Simulation summary

Sn$_{5}$Si$_{3}$C$_{2}$ in R3m, no. 160; PBEsol; cell volume V (hexagonal axes) 595.6 Å³; number of atoms in the cell 30
Re$_{4}$S$_{3}$Se$_{5}$ in P3m1, no. 156; LDA; cell volume V 214.5 Å³; number of atoms in the cell 12
NaSrCaSi4O10F in P-1; r²SCAN; cell volume V 944.6 Å³; number of atoms in the cell 72
GaAlAsSb in Pmm2, no. 25; PBE+D3; cell volume V (4 atoms) 105.9 Å³